Calculations on Nb5VBi (P4/nmm) with r²SCAN yield a volume of the conventional unit cell (Z = 2) of 271.5 Å³ and a volume per atom of 19.39 Å³. With r²SCAN, we obtain for HfBe5 (P6/mmm) a cell volume V (6 atoms) of 60.72 Å³ and a volume per atom of 10.12 Å³. With LDA, we obtain for Mo (P6/mmm) a cell volume of 46.24 Å³ and a number of atoms in the cell of 3. Calculations on LaIn2HgSi (I4mm) with PET-OMat-S (machine-learned potential) yield a unit cell volume (Z = 2) of 255.9 Å³ and a volume per atom of 25.59 Å³.